First-principles data

With r²SCAN, we obtain for Ta5Fe [No. 123] a unit-cell volume of 101.2 Å³ and a number of formula units Z of 1.
Calculations on Ca2Rh3PdGa4 [P-4m2] with r²SCAN yield a unit-cell volume (10 atoms) of 181.3 Å³.